Simulation summary

Task: estimate the vdW-DF result for AsCl3 in R-3.
Answer: unit cell volume (hexagonal axes) 799.6 Å³ and number of formula units Z 6